WSiC2 (space group Pmc2_1) / r²SCAN / mean atomic volume: 11.1 Å³ per atom
HfZrSnC (hafnium zirconium tin carbide) (space group P6_3mc) / r²SCAN / mean atomic volume: 17.7 Å³ per atom
Ba2Y2Ge4O13 (space group C2/c) / r²SCAN / mean atomic volume: 14.4 Å³ per atom
Mg2Zn3O5 (space group I-4m2) / r²SCAN / mean atomic volume: 11.8 Å³ per atom
In2BiTe (indium bismuth telluride) (space group R-3m) / r2SCAN+rVV10 / mean atomic volume: 29.9 Å³ per atom
ordered Mg0.5Zn0.5Pd (space group P4/mmm) / SevenNet-0 (machine-learned potential) (remark: doubtful: it relaxed to a cell whose proportions differ from the given one's by over 8%) / mean atomic volume: 15.4 Å³ per atom
InSb3S6 (space group Cmc21) / HSE06+D3 / mean atomic volume: 24.3 Å³ per atom
Sr2Ca2Cu2Fe2O9 (space group P4/mmm) / r2SCAN+U / mean atomic volume: 12.3 Å³ per atom